Computed values

| Crystal | Symmetry | Case | Functional | Remark | Result | measured |
|---|---|---|---|---|---|---|
| La6IrO12 | R-3 | (0001) face, 3 O termination above 3 O and 3 La, from the bulk band edges | HSE06 hybrid DFT | - | surface EA 3.97 eV | - |
| Nb2Ru5GaB2 | P4/mbm | diffusion of interstitial Ru, path: the easiest | r2SCAN on a learned potential's paths | - | migration energy ΔEm 0.51 eV | - |
| RuBC | Pmm2 | superlattice, 1/1 stacking | rVV10 | - | density of states N(E) averaged over approximately EF ± 0.4 eV 0.729 states/eV per atom | - |
| Ge7Si9 | Pm | C_Ge center, 1b site (0.38, 0.5, 1.0), under growth conditions most favorable to the defect | r2SCAN with HSE06 band edges | - | midgap formation energy 2.40 eV | - |
| SrAl2Sb2O7 | R32 | Sb_Al center | r2SCAN with HSE06 band edges | further charges may be stable | full width at half maximum of the emission band at 300 K for electron capture at charge +1 0.68 eV | - |
| Y2AuZn | Pmma | - | DFT (PBEsol) | - | ΔEf -0.62 eV/atom | - |
| MgPdF6(01-12) with a Bi2MoO6(120) overlayer | - | - | r2SCAN+rVV10 with HSE06 band edges | - | valence band offset Ev(film) − Ev(substrate) 3.00 eV; conduction band offset Ec(film) − Ec(substrate) 1.81 eV | - |
| La2ZrN3 | P-3m1 | - | PET-OMAD-S (machine-learned potential) | - | ΔEf -1.41 eV/atom | - |
| P42/mnm RuO2(101) on P21/c ZrO2(110) | - | - | r2SCAN+rVV10 | this method failed a lab check: work of separation | work of separation W_sep 1.37 J/m^2 | - |
| AgAlSe2 | R-3m | - | r2SCAN meta-GGA | - | elastic constant C11 95.3 GPa; elastic constant C12 29.0 GPa; elastic constant C13 30.4 GPa; elastic constant C33 228 GPa; elastic constant C44 1.6 GPa; elastic constant C14 5.3 GPa | - |
| Nb3Mn3Ge2Si | P-62m | - | r2SCAN meta-GGA | - | G 101 GPa; Young's modulus 250 GPa; Poisson ratio (ν) 0.24; crystallographic density Dx 7.55 g/cc; bulk modulus 159 GPa; A^U 0.34 | - |
| MnFe(PO4)2 | Pmn21 | - | r2SCAN+U | - | largest phonon frequency in the Brillouin zone 1208 cm-1; highest LO phonon frequency at Γ 1205 cm-1; average phonon wavenumber 493 cm-1; θD (from mean phonon frequency) 946 K; largest phonon band gap 218 cm-1; E_ZPE 91.7 meV atom⁻¹ | - |
| Te2O5 | P21 | - | r2SCAN meta-GGA | - | elastic constant C46 -13.3 GPa | - |
| MoSeTe/PdSe2 bilayer | - | - | HSE06 with r2SCAN's spin-orbit shift | - | computed bandgap of the bottom layer 2.25 eV; computed bandgap of the top layer 1.59 eV | - |
| SrTe3 | P-421m | under an applied pressure of 0.5 GPa | r2SCAN meta-GGA | - | average volume per atom 33.1 A^3/atom | - |
| MgTiBr6 | R-3 | - | PBEsol+DMFT | - | maximum dynamically screened moment of a d shell in the paramagnetic state 0.000 μ_B; largest instantaneous d-shell magnetic moment 1.348 μ_B | - |
| TiFeCoSi | F-43m | biaxially strained by +0.75% in the (001) plane | DFT (PBEsol) | - | minimum optical phonon frequency ω_min at the Γ point (imaginary modes negative) 236.5 cm-1 | - |
| Ag2CdGeTe2Se2 | Fmm2 | - | r2SCAN+rVV10 | - | vibrational free energy at 50 K 19 meV atom⁻¹; vibrational free energy at 100 K 11 meV atom⁻¹; vibrational free energy at 200 K -19 meV atom⁻¹; vibrational free energy at 298 K -61 meV atom⁻¹; vibrational free energy at 600 K -234 meV atom⁻¹; vibrational free energy at 1000 K -523 meV atom⁻¹ | - |
| HfIrSn | F-43m | (110) surface, 6.7 Å film | DFT (PBEsol) | - | vacuum work function 4.23 eV | - |
| Co3Ir | Imm2 | - | r2SCAN meta-GGA | - | abs(m_spin) on Co (SOC) 1.94 μ_B; abs(m_spin) on Ir (SOC) 0.52 μ_B; total spin moment (SOC included) 5.93 μB per formula unit | - |
| HfNb2As | Cmcm | - | r2SCAN meta-GGA | - | N(EF) 0.43 per eV per atom | - |
| Bi2GeO5 | Cmc21 | Cl_O center, 8b site (0.1, 0.17, 0.41), under growth conditions most favorable to the defect | r2SCAN with HSE06 band edges | - | midgap formation energy 1.78 eV | - |
| K3Y(BO3)2 | Pnnm | p-type transport | HSE06 with spin–orbit coupling | - | Seebeck coefficient S at T = 600 K and doping concentration 1e+18 cm⁻³ 697 μV K⁻¹; Seebeck coefficient S at T = 600 K and doping concentration 1e+19 cm⁻³ 499 μV K⁻¹; Seebeck coefficient S at T = 600 K and doping concentration 1e+20 cm⁻³ 303 μV K⁻¹; Seebeck coefficient S at T = 600 K and doping concentration 1e+21 cm⁻³ 123 μV K⁻¹ | - |
| In4Se3S | - | atomically thin sheet | r2SCAN meta-GGA | doubtful | ionization potential (IP) 6.27 eV | - |
| ScHfIn2 | P4/mmm | - | r2SCAN meta-GGA | - | DOS at the Fermi level (SOC included) 0.53 per eV per atom | - |
| NdBeB2ON3 | P31c | - | r2SCAN meta-GGA | 4f moments left out | net magnetic moment μ 0.00 Bohr magnetons per atom | - |
| Ti5V4C6 | C2/m | - | r2SCAN meta-GGA | - | bulk modulus 211 GPa | - |
| La6AgAl2 | Immm | - | r2SCAN meta-GGA | - | bulk resistivity times mean free path along the axis where the product is largest 51.9 ×10⁻¹⁶ Ω m² | - |
| CaCu2Sn2 | C2/m | - | SevenNet-0 (machine-learned potential) | - | bulk modulus 58 GPa | - |
| NaSO2 | P2/c | - | r2SCAN meta-GGA | - | energy above the ground-state hull 185 meV atom⁻¹; crystal binding energy relative to isolated atoms 3.97 eV/atom; crystallographic density Dx 2.44 g/cc | density = 2.37 g/cm³ |
| GaHfSbO6 | P21/c | non-spin-polarized | r2SCAN+rVV10 | - | average volume per atom 11.0 A^3/atom | - |
| Si3Ge(110) [diamond structure (100)] deposited on ZnSiAs2(100), lattice match 2 | - | - | r2SCAN+rVV10 | - | ideal work of separation 2.87 J/m^2; minimum film–substrate interatomic distance 2.32 Å | - |